First-principles data

Task: estimate the DFT (r2SCAN) result for the (0001) surface plane of trigonal Li7Si2 in #164.
Answer: WF 3.08 eV

Q: What does DFT (r2SCAN) give for the (2 0 1) surface plane of tetragonal Nb2TaB2 in #127?
A: The WF is 4.31 eV.

Task: estimate the DFT (PBEsol) result for the (10-12) surface plane of hexagonal ScPo in #194.
Answer: WF 3.29 eV

Q: What does DFT (r2SCAN) give for the (101) surface of NaNb3O6 in Immm?
A: The WF is 3.60 eV.

Q: What does DFT (PBEsol) give for the (1 0 1) surface plane of tetragonal CrMo4Nb in #123 (11.8 Å thick film)?
A: The WF is 3.93 eV.

Task: estimate the DFT (r2SCAN) result for the (1 0 1) surface plane of tetragonal In2Y4O in #139 (Y termination above In).
Answer: WF 3.06 eV

Q: What does DFT (PBEsol) give for the (1 1 0) surface plane of Heusler AlHfNi2 in #225 (nonmagnetic calculation)?
A: The WF is 4.12 eV.

Q: What does hybrid DFT (HSE06) give for the (10-10) surface plane of hexagonal InRuLa3 in #194 (13.0 Å thick film)?
A: The WF is 2.91 eV.

Task: estimate the DFT (r2SCAN) result for the (1 0 0) surface plane of tetragonal ZnPt7Si2 in #139 (5.9 Å thick film).
Answer: WF 5.11 eV

Q: What does r2SCAN+rVV10 give for the (1 1 0) surface plane of monoclinic Tb16B4Br23 in #12 (4 Br (out of 9 Br) termination above 5 Tb)?
A: The WF is 3.61 eV.

Q: What does DFT (r2SCAN) give for the (1 1 0) surface plane of tetragonal CrMo4Si3 in #140 (half a plane of Si termination above 2 Mo)?
A: The WF is 4.77 eV.

Q: What does DFT (r2SCAN) give for the (201) surface of La2Ni2In in P4/mbm (ending in Ni over La)?
A: The WF is 2.85 eV.

Task: estimate the DFT (r2SCAN) result for the (0001) surface plane of hexagonal Zr7Y2N10 in #194.
Answer: WF 6.48 eV

Q: What does DFT (r2SCAN) give for the (001) surface of Ti2Ir in I4/mmm (ending in Ti over Ir)?
A: The WF is 4.28 eV.

Task: estimate the DFT (r2SCAN) result for the (20-21) surface plane of trigonal Sn2Rh3 in #164.
Answer: WF 4.41 eV

Task: estimate the DFT (r2SCAN) result for the (310) surface of Hf5BN4 in I4/m.
Answer: WF 2.64 eV

Task: estimate the BLYP result for the (10-11) surface of MoNi2 in P6/mmm (10.2 Å film).
Answer: WF 4.45 eV

Q: What does DFT (r2SCAN) give for the (111) surface of La2Cu2Sn in Cmmm?
A: The WF is 3.39 eV.

Q: What does DFT (r2SCAN) give for the (0 0 1) surface plane of β-Ta in #136 (half a plane of Ta termination above 11 Ta)?
A: The WF is 3.92 eV.
In experiments on Ta (Im-3m), the work function is 4.15 eV (single crystal, (001) face).

Task: estimate the DFT (r2SCAN) result for the (3 2 1) surface plane of tetragonal W5Si3 in #140.
Answer: WF 4.45 eV

Q: What does DFT (r2SCAN) give for the (01-15) surface plane of rhombohedral Gd2RbH2S2 in #166?
A: The WF is 2.55 eV.

Task: estimate the DFT (r2SCAN) result for the (021) surface of Gd3Os in Pnma.
Answer: WF 2.89 eV

Task: estimate the DFT (r2SCAN) result for the (011) surface of Ca2InN in Cmcm.
Answer: WF 2.92 eV

Q: What does DFT (r2SCAN) give for the (4 1 1) surface plane of tetragonal Ir8Ta in #139?
A: The WF is 5.09 eV.